Computed values

When PtIn₆Ge₂ (#189) is calculated with r²SCAN, the orbital-resolved DOS at EF for Pt 5d (eV⁻¹ per Pt atom) is 0.22, the orbital-resolved DOS at EF for In 5s (eV⁻¹ per In atom) is 0.16, the orbital-resolved DOS at EF for In 5p (eV⁻¹ per In atom) is 0.21, the orbital-resolved DOS at EF for Ge 4s (eV⁻¹ per Ge atom) is 0.095 and the orbital-resolved DOS at EF for Ge 4p (eV⁻¹ per Ge atom) is 0.41.
When Mo3Rh2Ir3 (Immm) is calculated with r²SCAN, the orbital-resolved DOS at EF for Mo 4d (eV⁻¹ per Mo atom) is 0.82, the orbital-resolved DOS at EF for Rh 4d (eV⁻¹ per Rh atom) is 0.51 and the orbital-resolved DOS at EF for Ir 5d (eV⁻¹ per Ir atom) is 0.49.
We ran r²SCAN on Ba₂MgZn (#225) and found that its orbital-resolved DOS at EF for Ba 5d (eV⁻¹ per Ba atom) is 0.95 and its orbital-resolved DOS at EF for Zn 3d (eV⁻¹ per Zn atom) is 0.004.
We ran r²SCAN on Sr₃Ag₈In₃ (#12) and found that its orbital-resolved DOS at EF for Sr 4d (eV⁻¹ per Sr atom) is 0.51, its orbital-resolved DOS at EF for Ag 4d (eV⁻¹ per Ag atom) is 0.047, its orbital-resolved DOS at EF for In 5s (eV⁻¹ per In atom) is 0.061 and its orbital-resolved DOS at EF for In 5p (eV⁻¹ per In atom) is 0.76.